{"formula": "W2O5", "sg": "Cmmm", "xc": "DFT-HSE06", "size of the largest magnetic moment inside any tungsten atomic sphere [μB]": 0.31, "size of the largest magnetic moment inside any oxygen atomic sphere [μB]": 0.10}
{"formula": "LiCaPdF6", "sg": "P42nm", "xc": "DFT-HSE06", "size of the largest magnetic moment inside any palladium atomic sphere [μB]": 0.62}
{"formula": "Cu2 F8 K1 Tb1", "sg": "No. 97", "xc": "DFT-HSE06", "remark": "4f moments left out", "size of the largest magnetic moment inside any copper atomic sphere [μB]": 0.81}
{"formula": "Mo1 O14 Sr6 Ti3", "sg": "No. 25", "xc": "DFT-HSE06", "size of the largest magnetic moment inside any molybdenum atomic sphere [μB]": 0.90}
{"formula": "Ac2 O7 U2", "sg": "No. 227", "xc": "DFT-HSE06", "size of the largest magnetic moment inside any uranium atomic sphere [μB]": 1.66}
{"formula": "C2H7MnO8P", "sg": "No. 14", "xc": "DFT-HSE06", "size of the largest magnetic moment inside any manganese atomic sphere [μB]": 4.20}
{"formula": "Ca1 Cu4 O24 Re3 Sr8", "sg": "No. 221", "xc": "DFT-HSE06", "size of the largest magnetic moment inside any copper atomic sphere [μB]": 0.99}
{"formula": "Mn3 Nb6 O11", "sg": "No. 164", "xc": "DFT-HSE06", "size of the largest magnetic moment inside any manganese atomic sphere [μB]": 4.22}